VW7 (P4/mmm, No. 123) / r²SCAN / crystal density: 17.86 g/cm^3 / formation energy ΔEcp relative to the most competing phases: -5 meV atom⁻¹ / E_coh per atom: 7.62 eV per atom / electronic density of states at the Fermi level N(EF): 0.36 per eV per atom
TiSnO4 (Cm, No. 8), H in an interstitial position (H_i) / DD-RSH-CAM (remark: further charges may be stable) / charge-state transition level (0/+1) referenced to the VBM: 3.43 eV
post-perovskite MgGeO3, Cr at the Mg position (Cr_Mg) / r2SCAN with HSE06 band edges (remark: further charges may be stable) / charge-state transition level (+2/+3) referenced to the VBM: 0.49 eV / charge-state transition level (+2/+3) under the CBM: 4.24 eV / charge-state transition level (+1/+2) referenced to the VBM: 0.98 eV / charge-state transition level (+1/+2) under the CBM: 3.75 eV / charge-state transition level (0/+1) referenced to the VBM: 3.94 eV / charge-state transition level (0/+1) under the CBM: 0.79 eV
UOBr3 (P42/mnm) / r2SCAN+rVV10 / net magnetic moment μ: 0.00 μB per atom
Pb3Cu3(PO4)4 (C2/c) / r²SCAN / bulk modulus B: 69 GPa
VMn2Si6 (C222) / r²SCAN / net magnetic moment μ: 0.00 μB per atom
AsP3 (Pm), sheet, 4 layers / HSE06+D3(BJ) (remark: doubtful: the cells may differ in a second way, such as a distortion that only some of them made, so their differences needn't come from the stated change) / calculated energy gap: 0.00 eV
P3m1 CuScS2(11-20)/P4/nmm ThOS(001) junction / r2SCAN+rVV10 with HSE06 band edges / VBO (film relative to the substrate): 1.34 eV / CBO (film relative to the substrate): 1.34 eV